* SrMg$_{3}$Rh$_{2}$ intermetallic [P6/mmm, No. 191]: DFT (r2SCAN) (remark: metallic, and in good metals electrons carry most of the heat) bulk over shear modulus 2.14, longitudinal sound speed 4.67 km/s, transverse sound speed 2.51 km/s, mean sound speed 2.80 km/s, Debye temperature 303 K, minimum lattice thermal conductivity 0.71 W/(m K)
* 4H-Au: DFT (PBEsol) lowest optical phonon at the zone centre (negative if imaginary) 30.50 cm⁻¹
* Zr$_{2}$TcIr intermetallic [Fm$\bar{3}$m, No. 225]: DFT (r2SCAN) states at the Fermi level per eV per atom of its element (Zr 4d) 0.20, states at the Fermi level per eV per atom of its element (Tc 4d) 0.21, states at the Fermi level per eV per atom of its element (Ir 5d) 0.12
* Fe2Pd5Pt5 [C2/m]: DFT (r2SCAN) mean Bader basin volume (Fe) 9.9 Å³, mean Bader basin volume (Pd) 14.5 Å³, mean Bader basin volume (Pt) 16.9 Å³
* Sr4CaSi3 [I4/mcm]: DFT (r2SCAN) states at the Fermi level 0.15 per eV per atom
* scandium selenide (Sc$_{2}$Se$_{3}$) [C2/m, No. 12], vacant selenium site, lattice site 4i, frac. coords [0.26, 0, 0.75]: hybrid DFT (HSE06) (remark: further charges may be stable) transition level above valence band (+2/+1) 1.35 eV, transition level below conduction band (+2/+1) 0.05 eV, transition level above valence band (+1/0) 1.39 eV, transition level below conduction band (+1/0) 0.01 eV
* CaGeBi [Cmcm, No. 63]: r2SCAN+rVV10 states at the Fermi level 0.36 per eV per atom
* scandium aluminum nitride (Sc$_{2}$AlN$_{3}$) [Cmc2$_{1}$, No. 36]: DFT (LDA) theoretical band gap 0.70 eV
* Ag7SbTe6 [R3]: r2SCAN+rVV10 states at the Fermi level 0.52 per eV per atom
* Ta$_{3}$MoSi$_{2}$C$_{6}$ [P3m1, No. 156], phosphorus dopant on a carbon site (site 5 of 6), sublattice concentration 1/24: DFT (r2SCAN) density of states within about 0.4 eV of the Fermi level 0.381 states/eV per atom
* barium palladium platinum antimonide (BaPdPtSb$_{2}$) [I4/mmm, No. 139]: DFT (r2SCAN) plasma energy 3.7 eV, root mean square Fermi speed 0.61 ×10⁶ m/s, states of both spins at Fermi level 0.36 per eV per atom, electron phonon coupling lambda 0.44, transport electron phonon coupling 0.43, phonon energy below which half of the transport coupling lies 9.6 meV
* GeSiCSn [I212121], N substituting for C, 1 in 8: DFT (LDA) (remark: doubtful: it includes the strain energy of another functional's geometry) substitution energy -1.28 eV
* Ba$_{2}$Sr$_{2}$Y$_{2}$Cu$_{6}$O$_{13}$ [Fmm2, No. 42], temp. 300 K: DFT (r2SCAN) frequency below which heat is carried (50%) 62 cm-1, frequency below which heat is carried (90%) 344 cm-1
* gallium hafnium nitride (GaHf$_{23}$N$_{12}$) [Pmm2, No. 25]: DFT (PBEsol) theoretical band gap 0.00 eV
* Sr$_{2}$Pt$_{6}$GeAs [C2/m, No. 12]: DFT (r2SCAN) resistivity times mean free path along worst axis 35.1 ×10⁻¹⁶ Ω m²
* MgCN$_{2}$ [P6$_{3}$/mmc, No. 194]: hybrid DFT (HSE06) volume 10.9 Å³ per atom
* CaHfNi2Al4 [Amm2]: DFT (r2SCAN) mean Bader basin volume (Ca) 12.5 Å³, mean Bader basin volume (Hf) 16.8 Å³, mean Bader basin volume (Ni) 26.1 Å³, mean Bader basin volume (Al) 12.6 Å³
* BaInAlTe4 [P4/nbm]: r2SCAN+rVV10 gap slope with pressure -10.0 meV/GPa, theoretical gap slope with log volume 0.24 eV, theoretical least direct gap slope with log volume -0.03 eV, hydrostatic bulk modulus 24.0 GPa
* cubic perovskite CaTiO$_{3}$, hole carriers: r2SCAN with spin–orbit coupling Seebeck coefficient at 900 K (doping 1e+18 per cm³) 842 μV/K, Seebeck coefficient at 900 K (doping 1e+19 per cm³) 643 μV/K, Seebeck coefficient at 900 K (doping 1e+20 per cm³) 445 μV/K, Seebeck coefficient at 900 K (doping 1e+21 per cm³) 249 μV/K
* BiAsN [C2/m]: r2SCAN+rVV10 (remark: elastically unstable) elastic constant (C44) -1.2 GPa, elastic constant (C55) 2.1 GPa, elastic constant (C66) 21.7 GPa, elastic constant (C15) -2.7 GPa, elastic constant (C25) -2.3 GPa, elastic constant (C35) 0.4 GPa
* CaRh2TlGe [I4mm], at 5 GPa: SevenNet-0 (machine-learned potential) volume 19.6 Å³ per atom
* Ga$_{2}$AsSb (001)–Lu interface: DFT (r2SCAN) interface energy -2.91 J/m²
* K2CaP2O7 [P21/c]: DFT (r2SCAN) electrons per atom (filled shells, K 3p) 6.0, band centre from the valence band top (filled shells, K 3p) -11.41 eV, electrons per atom (filled shells, P 3p) 1.1, band centre from the valence band top (filled shells, P 3p) -4.77 eV, electrons per atom (filled shells, O 2p) 5.1, band centre from the valence band top (filled shells, O 2p) -2.44 eV
* Cu2Sb-type MnAlGe [P4/nmm, No. 129]: DFT (PBEsol) density of states within about 0.2 eV of the Fermi level 0.570 states/eV per atom, spin polarisation near the Fermi level -45.94 %, largest spin moment on one atom 1.803 μB [observed: ordered moment = 1.7 μB (Cu2Sb type, for Mn, M(I) site)]